Calculated properties

Within PBEsol+DMFT at 600 K with a fixed double counting, paramagnetic, Fe3MnB2 [Fdd2] is found to have a paramagnet's gap by DMFT of 0.0 eV, a mass enhancement by DMFT of 2.42, an electronic heat capacity coefficient γ by DMFT, per formula unit of 68.5 mJ/(mol K²), an instantaneous local moment by DMFT of 2.39 μB and a lasting local moment by DMFT of 1.41 μB. Within r²SCAN+DMFT at 600 K with a fixed double counting, paramagnetic, Pt8CrW3 [Pmmm] is found to have a paramagnet's gap by DMFT of 0.0 eV, an instantaneous local moment by DMFT of 3.42 μB and a lasting local moment by DMFT of 3.03 μB. Within r²SCAN+DMFT at 600 K with a fixed double counting, paramagnetic, V2Ta2C3 [C2/m] is found to have a paramagnet's gap by DMFT of 0.0 eV, a mass enhancement by DMFT of 1.16, an electronic heat capacity coefficient γ by DMFT, per formula unit of 9.3 mJ/(mol K²), an instantaneous local moment by DMFT of 1.744 μB and a lasting local moment by DMFT of 0.13 μB. Within r²SCAN+DMFT at 600 K with U = 4.2 eV, J = 0.57 eV and a fixed double counting, paramagnetic, TiMnH [P4/mmm] (u: 4.2, j: 0.57, double counting: fixed, bands: r2scan, kelvin: 600) is found to have a paramagnet's gap by DMFT of 0.0 eV, a paramagnet's largest lasting local moment along one axis by DMFT of 0.77 μB and a largest instantaneous local moment along one axis by DMFT of 2.01 μB.